Computed values

| formula | symmetry | system | theory | remark | result | measured |
|---|---|---|---|---|---|---|
| SnGe5S2Te4 | Cm | under uniaxial strain of -2% in the [100] direction | HSE | doubtful: the cells may differ in a second way, such as a distortion that only some of them made, so their differences needn't come from the stated change | average volume per atom 27.2 Å³/atom | - |
| Sr2Zn2O2SeS | P3m1 | - | r²SCAN | - | phonon cut-off frequency ν_max 611 cm⁻¹; highest zone-centre LO frequency 611 cm⁻¹; average phonon frequency ⟨ω⟩ 215 cm⁻¹; Debye temp. (from avg. phonon frequency) 412 K; largest frequency gap in the phonon band structure 112 cm⁻¹; zero-point energy 39.9 meV per atom | - |
| GaS | R-3m | shear strain of +2.25% between the [11-20] and [0001] directions | rVV10 | - | lowest zone-center optical phonon frequency (negative if imaginary) 70.52 cm⁻¹ | - |
| (11-1)-oriented BaSrPH surface | P2_1/c | - | r2SCAN+rVV10 | - | E_surf 0.65 J m-2 | - |
| FeH2C8O8F12 | P-1 | - | r2SCAN+U+rVV10 | - | bulk modulus 12 GPa | - |
| Al2AsSb | P-4m2 | - | PBEsol+D3 | - | calculated direct gap E_g,dir 0.655 eV | - |
| non-crystalline Si-Ca-O (cation ratio Si:Ca = 80:20) | - | - | r2SCAN+rVV10 | a learned potential made the glass | average Born effective charge of Ca 2.31 e; average Born effective charge of O -1.65 e; average Born effective charge of Si 3.14 e | - |
| NaYb(CO3)2 | Pmc21 | - | r²SCAN | - | electron effective mass m_e* along the c direction 19 m₀ | - |
| Zr2GaN | P6_3/mmc | - | r²SCAN | - | D_calc 6.86 g/cm3; decomposition energy (negative if stable) 69 meV per atom; E_coh 6.02 eV atom⁻¹; density of states at the Fermi energy 0.31 per eV per atom | - |
| wurtzite InP | - | T/K = 600 | r2SCAN+rVV10 | - | phonon frequency below which 50% of the heat is carried 47 cm⁻¹; phonon frequency below which 90% of the heat is carried 99 cm⁻¹ | - |
| (001)-oriented Ir4ZnB3 surface | Pmmm | terminated by a half layer of Zn over Ir, B and Ir | r²SCAN | - | work function Φ 3.86 eV | - |
| ScB2C2 | Pbam | - | r2SCAN + SOC | The undoped crystal's own electrons and holes change the coefficient by 10 μV/K or more up to 10²¹ per cm³ at 300 K, up to 10²¹ at 600 K and up to 10²¹ at 900 K, and the second set's often at heavier doping and lower temperature too. Those values, of which some even have their sign reversed, hang on the overlap, and on giving electrons and holes the same relaxation time. r2SCAN can close a real gap | intrinsic carrier concentration at room temperature 6.5e+21 cm⁻³; intrinsic carrier concentration at 600 K 6.5e+21 cm⁻³; intrinsic carrier concentration at 900 K 6.5e+21 cm⁻³ | - |
| Ac2TiVS6 | P2_1/c | - | r²SCAN | - | energy above the convex hull 0.0 meV per atom; E_coh 5.43 eV atom⁻¹; D_calc 5.60 g/cm3; formation energy E_f calculated with spin–orbit coupling (SOC) -2.011 eV atom⁻¹ | - |
| coesite (SiO2) | - | Se interstitial | the study of a defect (r2SCAN, against HSE06's band edges) | - | defect formation energy (DFE) with E_F at the center of the band gap, under defect-favoring growth conditions 5.66 eV; energy to form the interstitial from its elemental reservoir at a mid-gap Fermi level 5.66 eV | - |
| LaLuRu2O6 | R3 | - | r²SCAN | - | average volume per atom 12.8 Å³/atom | - |
| Sc6Pt5In | Cmmm | - | r²SCAN | - | Drude plasma frequency 4.72 eV; rms electron group velocity at E_F 5.33 ×10⁵ m/s; ρλ 12.4 ×10⁻¹⁶ Ω m²; ω_p,min 4.42 eV; ħω_p (max) 5.13 eV; resistivity–mean free path product along the best axis 10.6 ×10⁻¹⁶ Ω m² | - |
| Hf2InN | R-3m | - | r²SCAN | - | number of electrons in occupied 5d states per Hf atom 2.8; occupied Hf 5d band center relative to the Fermi level -3.15 eV; number of electrons in occupied 5s states per In atom 1.1; occupied In 5s band center relative to the Fermi level -6.20 eV; number of electrons in occupied 5p states per In atom 2.2; occupied In 5p band center relative to the Fermi level -3.36 eV | - |
| Ca2CrN3 | P-1 | - | GGA-PBEsol | - | Debye characteristic temperature from elastic data 538.5 K | - |
| MnSn2 | I4/mcm | - | PBEsol+DMFT at 600 K with a fixed double counting | - | percentage of magnetic-ion-derived states at the poorer edge of the DMFT gap E_g, reported as 0 if E_g is zero or set by a wide band 0.00 %; site-averaged persistent magnetic moment μ_Mn in DMFT 2.90 μB | - |
| Pa2RhC2 | I4/mmm | - | r²SCAN | - | ρ × λ (worst axis) 50.7 ×10⁻¹⁶ Ω m² | - |
| LiPd2Au5 | I4/mmm | - | r²SCAN | - | absorptive part of the interband relative permittivity at 3 eV 7.9; absorptive part of the interband relative permittivity at 5 eV 5.1 | - |
| CdHgZn2Se4 | Pmm2 | neutral Cd vacancy defect, 32-site supercell, all Δμ = 0 relative to the elemental phases | r2SCAN+SOC | doubtful: it includes the strain energy of another functional's geometry | defect formation enthalpy ΔH_f 3.38 eV | - |
| perovskite KMgF3 | Pm-3m | - | revTPSS | - | lattice parameter along the a axis 4.011 Å | a = 3.973 Å (perovskite) |
| CsNaPbO3 | Cmcm | - | r²SCAN | - | magnitude of the Na quadrupole coupling constant 0.919 MHz; position of the highest-frequency peak in the sodium NQR spectrum 0.463 MHz; main component V_zz of the EFG tensor at Pb -15.8 ×10²¹ V/m²; lead electric field gradient (EFG) asymmetry parameter 0.69 | - |
| AgCu2AlO4 | I-42m | - | GGA-PBEsol | - | lowest zone-center optical phonon frequency (negative if imaginary) 64.29 cm⁻¹ | - |
| Nb3Ta4Mo | P4/mmm | - | r²SCAN | - | density of states within about 0.2 eV of the Fermi energy 1.211 states/eV per atom | - |
| Ce2NiN2 | I4/mmm | - | r²SCAN | - | mean imaginary part of the interband dielectric function from 800 to 2500 nm 20 | - |
| Ag2Mo3Te3O16 | C2 | - | r²SCAN | - | r2SCAN E_g w/o SOC 2.18 eV | band gap = 2.85 eV |
| chalcopyrite LiGaTe2 | I-42d | - | DD-r2SCANH with spin-orbit coupling | - | minimum direct energy gap less the fundamental gap with the dielectric-dependent hybrid DD-r²SCANH 0.19 eV | - |
| non-crystalline ZrO2 | - | H interstitial | HSE | this method failed its lab check; a learned potential made the glass; the carrier often lies away from the defect | site-to-site spread (1σ) of the (+1/0) transition level above the valence band maximum 0.17 eV; site-to-site spread (1σ) of the (0/-1) transition level above the valence band maximum 0.26 eV | - |
| MnFe2CoNi2 | Pmmm | - | PBEsol+DMFT | - | largest persistent d-electron local moment in the paramagnet 3.326 μB; instantaneous d-shell moment (maximum over sites) 3.532 μB | - |
| R-3m LiPb(10-11) on Cmce Ta3I7(001) | - | - | r2SCAN+rVV10 | this method failed a lab check: work of separation | interface separation energy 0.512 J m-2 | - |